Calculated properties

Calculations on hexagonal Ti₅Ge₃ (P6₃/mcm) with PET-OMat (a learned potential that was trained on PBE), at its own relaxed structure and not DFT's yield a unit-cell volume of 259.7 Å³ and a number of atoms in the cell of 16.